BiV3O9 (C2221)
functional: r²SCAN
self-trapped electron level depth: 1.58 eV
electron self-trapping energy: 0.67 eV
energy level below the CBM of an electron self-trapped on V: 1.58 eV